We ran PBE0 on CoGa2O4 (Imma) and found that its spin moment of Co is 2.60 μB.